Calculated properties

Formula	Symmetry	Case	Theory	Remark	Result
LiLaP₄O₁₂	C2/c	-	r2SCAN meta-GGA	-	modulus of hydrostatic compression 53.7 GPa
C10H10N8Ni	P-1	-	r2SCAN+rVV10	-	effective electron mass at 3° to the c direction 42 m_e
LiTlIrF₆	C2/c	-	r2SCAN meta-GGA	-	energy above the ground-state hull 32 meV/atom; cohesion energy 3.90 eV atom⁻¹; D_calc 5.86 g/cm3; formation energy with SOC -2.119 eV atom⁻¹
C₁₂H₇CuN₆O₂	P2₁	-	r2SCAN+rVV10	-	bulk modulus B_0 16 GPa
Rb₂PbW₃O₁₂	R-3m	-	r2SCAN meta-GGA	-	electric field gradient (EFG) V_zz at rubidium nuclei 0.20 ×10²¹ V/m²; asymmetry parameter of the electric field gradient at Rb 0.00; magnitude of C_Q(Rb) 0.651 MHz; highest zero-field quadrupole resonance frequency of the Rb nuclei 0.326 MHz; electric field gradient (EFG) V_zz at lead nuclei 0.51 ×10²¹ V/m²; asymmetry parameter of the electric field gradient at Pb 0.00
Rb2AuCuSe2	C2/m	-1% uniaxial strain along [100]	r2SCAN meta-GGA	-	frequency of the lowest Γ-point optical mode (negative values denote imaginary frequencies) 23.99 cm⁻¹; average ε_∞ 4.441; n_∞ (orientational average) 2.107
Y5PtTe4	I4/mmm	-	r2SCAN+rVV10	-	ħω_p (intraband, unscreened) 2.99 eV; minimum unscreened ħω_p over polarizations 1.34 eV; ħω of the lowest plasmon 15.40 eV; total solar absorptance of an opaque surface 58 %; T_vis of a 10 nm film 62 %; width of the hyperbolic region 0.00 eV
Ti₂AgAl₃	P3m1	-	DFT-LDA	doubtful: it includes the strain energy of another functional's geometry	formation energy from the elements -0.10 eV atom⁻¹